| crystal | symmetry | theory | bulk elastic modulus [GPa] |
|---|---|---|---|
| Zn2Mg5La | #71 | r2SCAN | 47 |